Simulation summary

## SbAsS3 in Pnma
r2SCAN+rVV10 shifted to the HSE06 gap results
long-wavelength limit of the optical refractive index n_∞: 3.40
high-frequency dielectric constant ε_∞: 11.6
real part of the complex refractive index at 589 nm: 4.32
long-wavelength Δn: 0.616
birefringence at a wavelength of 589 nm: 1.168
threshold energy for direct absorption of 1 per micrometer: 2.05 eV

## Mg2CrTaN4 in P2/m, #10
r2SCAN shifted to the HSE06 gap results
long-wavelength limit of the optical refractive index n_∞: 2.89
high-frequency dielectric constant ε_∞: 8.33
real part of the complex refractive index at 589 nm: 3.25
long-wavelength Δn: 0.408
birefringence at a wavelength of 589 nm: 0.580
threshold energy for direct absorption of 1 per micrometer: 1.70 eV

## TlV(SO4)2 in R-3, #148
r2SCAN+U shifted to the HSE06 gap results
long-wavelength limit of the optical refractive index n_∞: 1.75
high-frequency dielectric constant ε_∞: 3.07
real part of the complex refractive index at 589 nm: 1.78
long-wavelength Δn: 0.008
birefringence at a wavelength of 589 nm: 0.010
Abbe's number: 38

## Pb2IBrF2 in P4mm, #99
r2SCAN shifted to the HSE06 gap with spin–orbit coupling results
long-wavelength limit of the optical refractive index n_∞: 2.36
high-frequency dielectric constant ε_∞: 5.58
real part of the complex refractive index at 589 nm: 2.52
long-wavelength Δn: 0.233
birefringence at a wavelength of 589 nm: 0.296
threshold energy for direct absorption of 1 per micrometer: 3.10 eV